First-principles data

| Formula | Space group | System | Theory | Remark | Result |
|---|---|---|---|---|---|
| BeZn3S4 | P-43m | - | DFT (PBEsol) | - | softest optical mode frequency at q = 0 (negative if unstable) 97.05 cm^-1; relative permittivity ε_r (electronic contribution, averaged over directions) 5.888; mean long-wavelength refractive index 2.426; double refraction (n_e − n_o) 0.000 |
| melt-quenched amorphous SiLiYOx (Si:Li:Y = 68:21:11) | - | - | r2SCAN+rVV10 | a learned potential made the glass | mean Born charge of Li 1.06 e; mean Born charge of O -1.70 e; mean Born charge of Si 3.19 e; mean Born charge of Y 3.53 e |
| RbK3Na2As2 | P3m1, #156 | -2% [11-20] uniaxial strain | DFT (PBEsol) | - | softest optical mode frequency at q = 0 (negative if unstable) 49.55 cm^-1 |
| Ba8Bi4O17 | Cm, #8 | - | DFT (r2SCAN) | has imaginary modes | electronic contribution to the dielectric constant 4.99; refractive index 2.23; birefringence Δn 0.104; normal-incidence reflectance below the band gap 0.146; α_e 71.3 Å³ per formula unit; highest longitudinal-optic (LO) polar mode frequency 628 cm^-1 |